Calculated properties

Crystal	Method	Electron barrier from the lower sheet into the upper [eV]
MoS2 on SnS2	r2SCAN+rVV10 with HSE06 band edges	0.761
In2Se3-tet on ZrSeS	r2SCAN+rVV10 with HSE06 band edges	0.809
AlOCl on HfSSe	r2SCAN+rVV10 with HSE06 band edges	3.42
WSe₂/BiITe van der Waals heterostructure	r2SCAN+rVV10 with HSE06 band edges	1.08
PbFI/WTe₂ van der Waals heterostructure	r2SCAN+rVV10 with HSE06 band edges	-0.644
PtSSe/HfS₂ van der Waals heterostructure	r2SCAN+rVV10 with HSE06 band edges	0.924
AlOCl/PtSSe van der Waals heterostructure	r2SCAN+rVV10 with HSE06 band edges	2.48
In2Se3-tet/MoSSe van der Waals heterostructure	r2SCAN+rVV10 with HSE06 band edges	-0.338
CdPSe₃/PtSSe van der Waals heterostructure	r2SCAN+rVV10 with HSE06 band edges	-0.0147
LaOI/MoS₂ van der Waals heterostructure	r2SCAN+rVV10 with HSE06 band edges	1.67
Mo0.5W0.5Te2 on MoSe2	r2SCAN+rVV10 with HSE06 band edges	0.122
ZrSe2 on GaSe	r2SCAN+rVV10 with HSE06 band edges	-1.51